crystal & space group & case & theory & frequency below which heat is carried in 100 nm grains (50%) [cm-1] & frequency below which heat is carried in 100 nm grains (90%) [cm-1] \\
\hline
ZnIr2Te4 & Fd-3m & at 600 K & r2SCAN+rVV10 & 48 & 128 \\
ScZr3F15 (scandium zirconium fluoride) & R-3c, #167 & temperature: 600 K & DFT-r2SCAN & 83 & 259 \\
YMn3(BO3)4 & R3, #146 & temperature: 300 K & r2SCAN+U & 84 & 258 \\
CdAlSbSe & R3m, #160 & temperature: 300 K & r2SCAN+rVV10 & 58 & 102 \\
Ba4CoNbO8 (barium cobalt niobium oxide) & Cmmm, #65 & temperature: 300 K & r2SCAN+U & 61 & 243 \\
Ba6TeS5 & C2/m, #12 & temperature: 600 K & r2SCAN+rVV10 & 40 & 89 \\
TbCrTeO6 & P-31c & at 300 K & r2SCAN+U & 91 & 323 \\
KLiYF5 (potassium lithium yttrium fluoride) & P21/c, #14 & temperature: 300 K & DFT-r2SCAN & 58 & 194 \\
MnSnTeO6 & P-31c & at 300 K & r2SCAN+U & 90 & 251 \\
Ga2AlN3 (gallium aluminum nitride) & Imm2, #44 & temperature: 600 K & DFT-r2SCAN & 143 & 288 \\
TaMnFeGe (tantalum manganese iron germanide) & F-43m, #216 & temperature: 600 K & DFT-r2SCAN & 116 & 242 \\
LiFeSi2O6 & P21/c & at 600 K & r2SCAN+U & 101 & 707 \\
ZnBeS2 & Cm & at 300 K & DFT-r2SCAN & 84 & 213 \\
Lu2O2S & P-3m1, #164 & temperature: 300 K & DFT-r2SCAN & 90 & 188 \\
MgGa2SnAs4 (magnesium gallium tin arsenide) & I-42m, #121 & temperature: 300 K & r2SCAN+rVV10 & 62 & 145 \\
FeAl3 intermetallic & P42/mnm, #136 & temperature: 300 K & DFT-r2SCAN & 110 & 261 \\